Within r²SCAN+rVV10, AgTe5 (Cmcm, no. 63) is found to have an energy of exfoliation of 29.6 meV/Å², a layer exfoliation energy (ΔE_exf) of 129 meV atom⁻¹, a single-layer electronic density of states at the Fermi energy of 0.44 per eV per atom, a monolayer work function of 4.95 eV and a monolayer thickness excluding van der Waals radii of 4.22 Å. Within r²SCAN+U, the Y3WO7 (001) surface (C2221, no. 20) (terminated by Y2O3 over 2 O, from the bulk band edges) is found to have a VBM depth below vacuum of 3.14 eV. Within r2SCAN, Cu4GaSn (Cmcm, no. 63) is found to have a DOS at E_F with SOC of 0.29 per eV per atom. Within r2SCAN, CaMg2Cd2 (I4/mmm, no. 139) is found to have an electronic DOS in a window of about ±0.2 eV centered on the Fermi energy of 0.531 states/eV per atom. Within HSE06, ZnIn2(P2S6)2 (P2) is found to have a calculated band gap E_g of 2.61 eV. Within HSE03, Rb2SF4Cl2 (I4/m) is found to have a V/N of 24.8 Å³/atom. Within r2SCAN, TaNb6Zn (Amm2, no. 38) is found to have an EFG V_zz (Ta) of -5.41 ×10²¹ V/m², an EFG asymmetry (Ta) of 0.74, a magnitude of C_Q(Ta) of 414 MHz and a frequency of the uppermost Ta NQR line of 83.5 MHz. Within r2SCAN, Y2Pt5Cu5 (Pmmm, no. 47) is found to have an average QTAIM charge of Y of 1.87 e, an average QTAIM charge of Pt of -0.83 e and an average QTAIM charge of Cu of 0.08 e. Pb3Yb4O12 (P-1, no. 2) was studied in r2SCAN, where its average QTAIM charge of Pb equals 2.13 e, its average QTAIM charge of Yb equals 2.17 e and its average QTAIM charge of O equals -1.26 e. Within r²SCAN+SOC, conduction electrons in Ca2MgSbN (P4/mmm, no. 123) (remark: The undoped crystal's own electrons and holes change the coefficient by 10 μV/K or more up to 10¹⁹ per cm³ at 300 K, up to 10¹⁹ at 600 K and up to 10²⁰ at 900 K, and the second set's often at heavier doping and lower temperature too. Those values, of which some even have their sign reversed, hang on the gap, and on giving electrons and holes the same relaxation time. r2SCAN usually makes a gap too narrow. HSE06 gives these bands a gap of 0.05 eV) is found to have a Seebeck coefficient (1e+18 cm⁻³ doping, 600 K) of 22 uV/K, a Seebeck coefficient (1e+19 cm⁻³ doping, 600 K) of -41 uV/K and a Seebeck coefficient (1e+20 cm⁻³ doping, 600 K) of -82 uV/K. Within r²SCAN+U, LiFeP3O9 (P212121, no. 19) is found to have a Bader volume averaged over Li sites of 3.1 Å^3, a Bader volume averaged over Fe sites of 9.6 Å^3, a Bader volume averaged over P sites of 2.9 Å^3 and a Bader volume averaged over O sites of 15.2 Å^3. Within HSE06, Cl in an interstitial position (Cl_i) in amorphous La2Si2O7 (mean over sites) (remark: this method missed its lab check; a learned potential made the glass; only 1 of 6 sites gave a value) is found to have a vertical defect level above E_v, charge state 0 to +1 of -0.49 eV and a vertical defect level below E_c, charge state 0 to +1 of 6.65 eV. SrAs2Se4 (P1) was studied in HSE06, where its calculated band gap E_g equals 1.50 eV. Within HSE06, PdZrF6 (R-3, no. 148) is found to have an optical permittivity ε_opt of 2.39, a n of 1.55, a birefringence magnitude of 0.030, a normal-incidence reflectivity from ε_∞ of 0.046 and an electronic polarizability α_e of 9.31 Å³ per formula unit. Within PBEsol, HfTiOS (R3m, no. 160) is found to have an electronic DOS in a window of about ±0.2 eV centered on the Fermi energy of 0.472 states/eV per atom, a Fermi-surface average of v_F of 3.929 10⁵ m/s, a Hill shear modulus of 96.80 GPa, a Young's modulus (Voigt–Reuss–Hill average) of 247.6 GPa, a single-crystal elastic constant C11 of 295.0 GPa and a single-crystal elastic constant C12 of 116.1 GPa. USc6C6 (R-3, no. 148) was studied in r2SCAN, where its calculated band gap E_g equals 0.34 eV. spinel ZnFe2O4 (Fd-3m, no. 227) was studied in r²SCAN+U, where its Zn RMS displacement per axis at 0 K equals 0.040 Å, its Fe RMS displacement per axis at 0 K equals 0.039 Å and its O RMS displacement per axis at 0 K equals 0.052 Å. Within r2SCAN, MnSnSb (Fmmm, no. 69) is found to have an ε_2^inter(0.5 eV) of 79, an ε_2^inter(0.75 eV) of 69, an ε_2^inter(1 eV) of 69, an ε_2^inter(1.25 eV) of 55, an ε_2^inter(1.5 eV) of 49 and an ε_2^inter(2 eV) of 30. ErHO (F-43m, no. 216) was studied in r2SCAN (remark: 4f levels left out), where its ΔE_hull equals 0.0 meV atom⁻¹ and its D_calc equals 8.71 g cm⁻³. Within HSE06+SOC, holes in CuMgInTe3 (Cm, no. 8) is found to have a Seebeck coefficient (1e+18 cm⁻³ doping, 300 K) of 418 uV/K, a Seebeck coefficient (1e+19 cm⁻³ doping, 300 K) of 234 uV/K, a Seebeck coefficient (1e+20 cm⁻³ doping, 300 K) of 110 uV/K and a Seebeck coefficient (1e+21 cm⁻³ doping, 300 K) of 34 uV/K. Ba2CaPt9 (R-3m, no. 166) was studied in r2SCAN, where its L* (CIELAB colour) equals 80, its a* equals 0.00, its CIELAB b* equals 5 and its C* equals 5. A complex of a S atom occupying an As lattice site and a Ga antisite on the As site (S_As–Ga_As) in GaAs was studied in HSE06 (remark: another spin is within 0.1 eV), where its defect magnetic moment μ in the q = +1 state equals 2 μ_B. K2AuGa (R3m) was studied in r²SCAN+rVV10, where its spin polarization P of the electric current (P < 0 for minority spin) equals 0.00 %, its rms group velocity of electrons at the Fermi energy equals 7.62 10⁵ m/s, its ħω_p (minimum over directions) equals 3.10 eV, its resistivity–MFP product equals 17.0 10⁻¹⁶ Ω m², its minimum ρλ over the transport axes equals 13.8 10⁻¹⁶ Ω m² and its resistivity × electron MFP, worst axis equals 31.4 10⁻¹⁶ Ω m². RbPb2IO6 (P21/c, no. 14) was studied in r²SCAN shifted to the HSE06 gap, where its RI (long-wavelength limit) equals 2.04, its optical permittivity ε_opt equals 4.15, its n(589 nm) equals 2.10, its birefringence Δn at long wavelengths equals 0.042, its Δn(589 nm) equals 0.046 and its Abbe number V_d equals 23.